{"compound": "In₄SnPb₃", "space_group": "#21", "method": "HISS", "unit-cell volume (Z = 2) [Å³]": 452.4}
{"compound": "GePtO₄", "space_group": "#65", "method": "SevenNet-0 (machine-learned potential)", "conventional cell volume [Å³]": 127.8, "number of formula units Z": 2}
{"compound": "MnRu₂Al₃", "space_group": "#164", "method": "DFT (r2SCAN)", "unit cell volume [Å³]": 80.40, "number of formula units Z": 1}
{"compound": "SrHfF₆", "space_group": "#225", "method": "SevenNet-l3i5 (machine-learned potential)", "cell volume [Å³]": 697.1, "number of atoms in the cell": 32, "volume per atom [Å³]": 21.78}
{"compound": "Mg3YScCo2", "space_group": "C2/m", "method": "hybrid DFT (HSE06)", "cell volume V [Å³]": 566.2, "number of atoms in the cell": 28}
{"compound": "LaSnTe₃", "space_group": "#14", "method": "DFT (PBEsol)", "cell volume [Å³]": 612.6, "number of atoms in the cell": 20}
{"compound": "Sr₂BiNbO₆", "space_group": "#123", "method": "DFT (PBEsol)", "conventional cell volume [Å³]": 150.5, "number of atoms in the cell": 10}
{"compound": "Sc₂RhIr", "space_group": "#225", "method": "DFT (r2SCAN)", "volume of the conventional unit cell (Z = 4) [Å³]": 264.8}